First-principles data

monoclinic PbN3Cl in P2_1/m, No. 11
functional: G0W0+BSE
Eb^exc of the direct-exciton ground state: 0.748 eV
energy of the lowest optically active exciton: 3.845 eV
strong-absorption onset (α = 10 μm⁻¹): 3.695 eV
reflectivity R(λ = 589 nm): 16.40 %
n at 589 nm: 2.361